Task: estimate the PBEsol result for TaAl<sub>2</sub>B<sub>6</sub> (space group R-3m, No. 166) (remark: doubtful: the cell and its end members may not have kept one structure).
Answer: mixing energy relative to AlB<sub>2</sub> and TaB<sub>2</sub> in the P6/mmm structure 29.24 meV per atom